{"compound": "Ba2ClN", "space_group": "R-3m", "method": "r²SCAN+rVV10", "ε(0)": 35}
{"compound": "SSeSi", "space_group": "P3m1", "system": "+1.5% shear deformation between [1-100] and [0001]", "method": "PBE+D3(BJ)", "ε(0)": 14}
{"compound": "S (sulfur)", "space_group": "P3_221", "system": "pressure: 1.5 GPa", "experiment": "S (Fddd) at ambient pressure: static permittivity = 3.9 (aged casting, at 400 MHz)", "method": "PBE+D3(BJ)", "ε(0)": 8}
{"compound": "Ca2WO5", "space_group": "C2/c", "method": "r²SCAN", "ε(0)": 32}